Computed values

Zn2OF2 (Ibam)
functional: r²SCAN
mean Bader charge on zinc atoms: 1.41 e
mean Bader charge on oxygen atoms: -1.26 e
mean Bader charge on fluorine atoms: -0.78 e

alpha-TcCl3
functional: r2SCAN+rVV10
mean Bader charge on technetium atoms: 1.25 e
mean Bader charge on chlorine atoms: -0.42 e

Cs2FeF5 (P4/mmm)
functional: r2SCAN+U
mean Bader charge on cesium atoms: 0.93 e
mean Bader charge on iron atoms: 2.12 e
mean Bader charge on fluorine atoms: -0.80 e

Rb2Ge2Se5 (C2/c)
functional: r2SCAN+rVV10
mean Bader charge on rubidium atoms: 0.83 e
mean Bader charge on germanium atoms: 1.04 e
mean Bader charge on selenium atoms: -0.75 e

Sc2Rh4Ga3 (C2/m)
functional: r²SCAN
mean Bader charge on scandium atoms: 1.56 e
mean Bader charge on rhodium atoms: -0.94 e
mean Bader charge on gallium atoms: 0.20 e

ScAg2Ga (P6_3/mmc)
functional: r²SCAN
mean Bader charge on scandium atoms: 1.62 e
mean Bader charge on silver atoms: -0.81 e
mean Bader charge on gallium atoms: -0.01 e

Ba2MgUTe5 (Cmc2_1)
functional: r2SCAN+rVV10
mean Bader charge on barium atoms: 1.42 e
mean Bader charge on magnesium atoms: 1.59 e
mean Bader charge on uranium atoms: 1.77 e
mean Bader charge on tellurium atoms: -1.24 e

Cs5Am2S4AtCl8 (Immm)
functional: r2SCAN+rVV10
mean Bader charge on cesium atoms: 0.85 e
mean Bader charge on americium atoms: 1.93 e
mean Bader charge on sulfur atoms: -0.38 e
mean Bader charge on astatine atoms: -0.75 e
mean Bader charge on chlorine atoms: -0.73 e

MnHfTiO6 (P4_2nm)
functional: r2SCAN+U
mean Bader charge on manganese atoms: 2.07 e
mean Bader charge on hafnium atoms: 2.74 e
mean Bader charge on titanium atoms: 2.42 e
mean Bader charge on oxygen atoms: -1.20 e

Cr2MnSi (Immm)
functional: r²SCAN
mean Bader charge on chromium atoms: 0.34 e
mean Bader charge on manganese atoms: -0.24 e
mean Bader charge on silicon atoms: -0.44 e

La3RuZn (P-1)
functional: r²SCAN
mean Bader charge on lanthanum atoms: 0.96 e
mean Bader charge on ruthenium atoms: -1.64 e
mean Bader charge on zinc atoms: -1.24 e

Fe3Ni2N (P4132)
functional: r²SCAN
mean Bader charge on iron atoms: 0.66 e
mean Bader charge on nickel atoms: -0.27 e
mean Bader charge on nitrogen atoms: -1.44 e